Zr3Rh2PdAl3 [P-62m]; r²SCAN; cell volume V 155.8 Å³; number of atoms in the cell 9
SnSi2O6 [C222]; PET-OMAD-S (machine-learned potential); cell volume V 291.8 Å³; number of atoms in the cell 18
CaAu4Zn9 [I4/mcm]; r²SCAN; cell volume V (56 atoms) 940.8 Å³
Sc3Te2Se2 [C2/m]; r²SCAN; cell volume V (14 atoms) 365.3 Å³
spinel ZnGa2O4 [Fd-3m]; GGA-PBEsol; cell volume V (56 atoms) 580.2 Å³; volume per atom 10.36 Å³
V2AsN [P63/mmc]; r²SCAN; cell volume V (8 atoms) 95.60 Å³; volume per atom 11.95 Å³
Al2NP [P3m1]; r²SCAN; cell volume V (Z = 1) 59.77 Å³
BaBiSeS [R3m]; GGA-PBEsol; cell volume V (hexagonal axes, Z = 3) 349.5 Å³; volume per atom 29.12 Å³
CdZnSiO4 [Imma]; WC; cell volume V 308.4 Å³; number of atoms in the cell 28
orthorhombic perovskite CaTiO3; r²SCAN; cell volume V 222.8 Å³; number of atoms in the cell 20
RuCoPtPd [Pmmm]; GGA-PBEsol; cell volume V 53.65 Å³; number of atoms in the cell 4
ScRu6Ge6 [P6/mmm]; r²SCAN; cell volume V (Z = 1) 200.8 Å³
LaYAl2O6 [R32]; r²SCAN; cell volume V (hexagonal axes, 30 atoms) 315.8 Å³; volume per atom 10.53 Å³
C18H16N2S4 [P21/c]; r2SCAN+rVV10; cell volume V (80 atoms) 815.2 Å³; volume per atom 10.19 Å³
Tl3Ga5Te8 [P422]; r²SCAN; cell volume V 496.3 Å³; number of atoms in the cell 16
Ta2Fe3Ge [P63/mmc]; r²SCAN; cell volume V (12 atoms) 163.6 Å³